Simulation summary

According to r2SCAN, delafossite CuLaO$_2$ has a linear thermal expansion coefficient α$_a$ at 300 K of 3.4 10⁻⁶/K, a b-axis CTE at 300 K of 3.4 10⁻⁶/K and an α$_c$(300 K) of 3.9 10⁻⁶/K. According to r2SCAN, silver indium diselenide [R$\bar{3}$m, No. 166] has a linear thermal expansion coefficient α$_a$ at 300 K of 17.4 10⁻⁶/K, a b-axis CTE at 300 K of 17.4 10⁻⁶/K and an α$_c$(300 K) of 34.0 10⁻⁶/K. Measurements on AgInSe2 (chalcopyrite, I-42d) find a linear thermal expansion coefficient of -0.5 10⁻⁶/K (301 K, average over axes, X-ray powder diffraction) and a linear thermal expansion coefficient of 4.73 10⁻⁶/K (along c, 301 K, X-ray powder diffraction). According to r2SCAN, lead sesquioxide [P2$_1$/c, No. 14] has a linear thermal expansion coefficient α$_a$ at 300 K of 7.9 10⁻⁶/K, a b-axis CTE at 300 K of 12.8 10⁻⁶/K and an α$_c$(300 K) of 2.0 10⁻⁶/K.